| Compound | Space group | Functional | Remark | ⟨vF⟩ [10⁵ m/s] |
|---|---|---|---|---|
| MnRhNiZn | Pmmm | r2SCAN | doubtful | 4.867 |